Simulation summary

Within DFT (r2SCAN), Ga4NP3 (P-4m2) (+2.25% shear strain between [100] and [001]) is found to have a lowest optical phonon frequency at Γ (imaginary shown as negative) of 89.65 cm^-1.
2H-copper indium oxide (P6_3/mmc, no. 194) (applied [11-20]–[0001] shear of +2.4%) was studied in PET-OMAD-S (machine-learned potential), where its lowest optical phonon frequency at Γ (imaginary shown as negative) equals 36.94 cm^-1.
Within DFT (PBEsol), BeSnS2 (P3m1, no. 156) is found to have a lowest optical phonon frequency at Γ (imaginary shown as negative) of 58.99 cm^-1.
NbPF (Cmmm, no. 65) was studied in PET-MAD-S 1.6 (machine-learned potential), where its lowest optical phonon frequency at Γ (imaginary shown as negative) equals 30.27 cm^-1.
Within PET-OMat-S+D3(BJ) (machine-learned potential), CsZnPS4 (I-4) is found to have a lowest optical phonon frequency at Γ (imaginary shown as negative) of 16.94 cm^-1.
Experimentally, unstrained SiO2 (quartz, P3121) has a refractive index of 1.55 (average index) and a size of the birefringence of 0.009 (amethyst quartz). Experimentally, unstrained SiO2 (α-quartz, P3121) has an electronic permittivity of 2.4. alpha-quartz silica (P3_121, no. 152) (+2.4% equibiaxial strain in (0001), other strain components zero) was studied in DFT (PBEsol), where its lowest optical phonon frequency at Γ (imaginary shown as negative) equals 101.5 cm^-1, its average high-frequency dielectric constant equals 2.416, its orientationally averaged refractive index in the long-wavelength limit equals 1.554 and its Δn (n_e − n_o) equals 0.003.
Within DFT (PBEsol), CdBeSSe (P3m1, no. 156) is found to have a lowest optical phonon frequency at Γ (imaginary shown as negative) of 63.21 cm^-1, an average high-frequency dielectric constant of 6.276 and an orientationally averaged refractive index in the long-wavelength limit of 2.505.
Within DFT (PBEsol), half-Heusler lithium zinc arsenide (F-43m, no. 216) ((001) in-plane biaxial strain of -3%) is found to have a lowest optical phonon frequency at Γ (imaginary shown as negative) of 190.1 cm^-1, a Tr(κ_L)/3 at room temperature of 8.812 W/mK, a phonon thermal conductivity perpendicular to the c-axis at room temperature of 8.383 W/mK, a lattice thermal conductivity parallel to c (300 K) of 9.669 W/mK and an average lattice thermal conductivity of the isotopically pure crystal at room temperature of 9.034 W/mK.
HfNiGe (F-43m, no. 216) was studied in DFT (PBEsol), where its lowest optical phonon frequency at Γ (imaginary shown as negative) equals 200.1 cm^-1 and its Δn (n_e − n_o) equals 0.000.
Within DFT (PBEsol), AlB2-type YB2 (P6/mmm) (+1% uniaxial strain along [11-20]) is found to have a lowest optical phonon frequency at Γ (imaginary shown as negative) of 354.4 cm^-1, an EPC constant λ of 0.381 and a 300 K electron mean free path of 9.945 nm.
Within DFT (PBEsol), WTaCSi (P3m1) is found to have a lowest optical phonon frequency at Γ (imaginary shown as negative) of 134.5 cm^-1.
GaBNAs (P-6m2, no. 187) was studied in PET-OMAD-S+D3(BJ) (machine-learned potential), where its lowest optical phonon frequency at Γ (imaginary shown as negative) equals -116.0 cm^-1.
β1-trinickel silicide (+1.6% uniaxial deformation along [111]) was studied in DFT (LDA), where its lowest optical phonon frequency at Γ (imaginary shown as negative) equals 202.3 cm^-1.
AuGaPAs (P3m1, no. 156) was studied in SevenNet-0 (machine-learned potential) (remark: doubtful: it relaxed to a cell whose proportions differ from the given one's by over 8%), where its lowest optical phonon frequency at Γ (imaginary shown as negative) equals 50.05 cm^-1.
YAlN2 (P4/mmm) was studied in DFT (PBEsol), where its lowest optical phonon frequency at Γ (imaginary shown as negative) equals -308.8 cm^-1.
TaGe (P63/mmc) was studied in DFT (PBEsol), where its lowest optical phonon frequency at Γ (imaginary shown as negative) equals 33.90 cm^-1.